Calculated properties

Ta2V3Sn (P63/mmc)
functional: r2SCAN meta-GGA
volume: 16.0 Å³/atom

Ag2SiTe3 (Cc)
functional: r2SCAN meta-GGA
bulk modulus: 42 GPa

palladium(II) selenide (PdSe) (P4_2/mbc)
functional: r2SCANh
energy of formation: -0.46 eV/atom

Ni5GeO4(BO3)2 (Pmc21)
functional: r2SCAN+U
density: 5.44 g/cm³
energy above competing phases: 48 meV/atom

yttrium hexaboride (YB6) (Pm-3m), -1% biaxial strain in the (110) plane
functional: DFT (PBEsol)
volume: 9.6 Å³/atom

Sr-La compound SrLa7 (Immm), (100) surface plane, 9.2 Å film
functional: HSE06 hybrid DFT
calculated band gap: 0.00 eV

barium tin telluride (Ba4SnTe5) (I4/mmm)
functional: r2SCAN+rVV10
electron density of states mass: 0.82 m_e
effective density of conduction states at 300 K: 1.9e+19 per cm³
distance to the next conduction band: 0.28 eV
hole mass: 0.25 m_e
hole density of states mass: 0.89 m_e
effective density of valence states at 300 K: 2.1e+19 per cm³

Ac3Cu2CoO9 (P-3m1)
functional: r2SCAN+U
largest spin moment within a sphere: 1.72 μB

chalcopyrite AgInS2 (I-42d), temperature: 600, bands: hse06, carriers: holes, doping: 19
functional: r2SCAN's bands fitted to HSE06's (with spin-orbit coupling)
band gap of the bands used, in HSE06 with spin-orbit coupling: 1.49 eV

Pt (001) on anatase-structured TiO2 (101)
functional: r2SCAN+rVV10
remark: this method failed a lab check: a work of adhesion's change between two substrates
work of separation: 0.97 J/m²
work of adhesion (at most twice the metal's surface energy): 0.97 J/m²
contact angle: 128 degrees

barium nickel nitride (BaNiN) (Pnma), double counting: following, bands: r2scan, kelvin: 600
functional: r2SCAN+DMFT at 600 K, paramagnetic
paramagnet's gap by DMFT: 0.0 eV
mass enhancement by DMFT: 1.42
electronic heat capacity coefficient γ by DMFT, per formula unit: 4.9 mJ/(mol K²)
paramagnet's largest lasting local moment along one axis by DMFT: 0.17 μB
largest instantaneous local moment along one axis by DMFT: 1.00 μB

TiWRu3Co2Ni (I2_12_12_1), at 4 GPa
functional: r2SCAN meta-GGA
longest distance from Ru to its first shell of neighbours: 2.676 Å
change in volume: -1.395 %

WTeSe (P6_3mc)
functional: HSE06 hybrid DFT
calculated band gap: 1.27 eV

KNbSe2 (P63/mmc)
functional: Slack's formula on r2SCAN+rVV10's elastic constants
lattice thermal conductivity at 300 K by Slack's formula: 9.7 W/(m K)

bismuth uranium vanadium oxide (BiUVO6) (P-31c)
functional: r2SCAN+U
mean Bader charge (Bi): 2.07 e
mean Bader charge (U): 2.98 e
mean Bader charge (V): 1.98 e
mean Bader charge (O): -1.17 e

In2Se2S (I4_1md), S_{i}, in the growth that favours it most
functional: r2SCAN+rVV10 with HSE06 band edges
formation energy with Fermi level in mid gap: 0.51 eV